Computed values

GdCd4O(BO3)3 (space group Cm, No. 8) | r2SCAN+D3 (remark: in its own antiferromagnetic order) | net moment: 0.00 μB/formula unit
Mg-Zn-Sn compound MgZnSn (space group P63mc, No. 186) | r²SCAN | net moment: 0.00 μB/formula unit
Li-Zn compound LiZn3 (space group Pnma, No. 62) | r²SCAN | net moment: 0.00 μB/formula unit
Co-Ir compound CoIr4 (space group I4/m, No. 87) | r²SCAN (remark: the magnetic order is undecided) | net moment: 0.00 μB/formula unit
magnesium manganese aluminum arsenide (MgMn6Al3As3) (space group P-6m2, No. 187) | LAK (remark: another spin order may be lower) | net moment: 14.79 μB/formula unit
Cu23ZnAs7PoS32 (space group Cm) | r2SCANh | net moment: 0.00 μB/formula unit
SrMn4(PO4)6 (space group C2, No. 5) | r2SCAN+U | net moment: 0.00 μB/formula unit
barium hypomanganate (Ba3Mn2O8) (space group R-3m, No. 166) | r2SCAN+U | net moment: 0.00 μB/formula unit
sodium chromium oxide (Na3CrO4) (space group I-42m, No. 121) | TASK | net moment: 1.00 μB/formula unit
Ni(OH)F (space group R3m, No. 160) | r2SCAN+U+rVV10 | net moment: 0.00 μB/formula unit
MnS2 (space group R-3m) | r²SCAN (remark: other calculations of this phase find no net moment) | net moment: 3.00 μB/formula unit
AcPtAl (space group P213) | r²SCAN | net moment: 0.00 μB/formula unit
Fe-Co compound Fe5Co3 (space group Im-3m, No. 229) | HSE | net moment: 19.63 μB/formula unit
strontium cerium nickel oxide (SrCeNiO4) (space group I4mm, No. 107) | GGA-PBE (remark: another spin order may be lower) | net moment: 0.96 μB/formula unit
molybdic oxide (MoO3) (space group P4/ncc, No. 130) | r2SCAN+U+rVV10 | net moment: 0.00 μB/formula unit
S3Cl (space group C2, No. 5) | r2SCAN+D4 | net moment: 0.00 μB/formula unit
sodium scandium titanium selenide (Na2ScTiSe4) (space group P2/m, No. 10) | optPBE-vdW (remark: another spin order may be lower) | net moment: 1.00 μB/formula unit
strontium iron chromium oxide (SrFeCr2O8) (space group P-3m1, No. 164) | mTASK (remark: another spin order may be lower) | net moment: 4.00 μB/formula unit
CsBa3GeCl3 (space group Pm-3m, No. 221) | HSEsol | net moment: 0.00 μB/formula unit
CuBe3Al2 (space group R-3m) | r²SCAN | net moment: 0.00 μB/formula unit
Pd6CuAg (space group P4/mmm) | r²SCAN | net moment: 0.6 μB/formula unit
Ce-Al compound CeAl (space group Cmcm, No. 63) | GGA-PBEsol | net moment: 0.57 μB/formula unit
W31Pd (space group Fm-3m) | r²SCAN | net moment: 0.00 μB/formula unit
scandium aluminum nitride (ScAlN2) (space group Pna21, No. 33) | r²SCAN | net moment: 0.00 μB/formula unit
gadolinium cobalt germanide (GdCoGe) (space group Pnma, No. 62) | r²SCAN | net moment: 0.00 μB/formula unit
Cd4TeSe3 (space group Cm, No. 8) | r2SCAN+rVV10 | net moment: 0.00 μB/formula unit
potassium cobalt oxide (K2CoO2) (space group I4/mmm, No. 139) | r2SCAN+rVV10 (remark: the magnetic order is undecided) | net moment: 3.0 μB/formula unit
Fe2O(AsO4) (space group Cc, No. 9) | GGA-PBEsol | net moment: 0.00 μB/formula unit
Pb2ZrRuO6 (space group P4/mmm) | GGA-PBE (remark: another spin order may be lower) | net moment: 2.07 μB/formula unit
MgNi3B2 (space group P6222) | r²SCAN | net moment: 0.00 μB/formula unit
iron vanadium tungsten selenide (FeVW6Se16) (space group Amm2, No. 38) | r²SCAN (remark: the magnetic order is undecided) | net moment: 1.00 μB/formula unit
low-temperature orthorhombic La2NiO4 | r2SCAN+U | net moment: 0.00 μB/formula unit